- MnCo4Al3 (Im-3m, #229), double counting: fixed, kelvin: 600: r2SCAN+DMFT at 600 K with a fixed double counting, paramagnetic charge gap of the paramagnetic DMFT solution 0.0 eV, largest long-time local moment (z component, paramagnetic DMFT) 3.16 Bohr magnetons, largest equal-time local moment along one axis in DMFT 3.40 Bohr magnetons
- Ti4CoSb2 (I4/mcm, #140): r2SCAN+DMFT at 600 K with a fixed double counting, paramagnetic charge gap of the paramagnetic DMFT solution 0.0 eV, m*/m_band (DMFT) 1.26, Sommerfeld coefficient γ per formula unit from DMFT 9.3 mJ/(mol K²), largest equal-time local moment along one axis in DMFT 1.62 Bohr magnetons, largest long-time local moment (z component, paramagnetic DMFT) 0.19 Bohr magnetons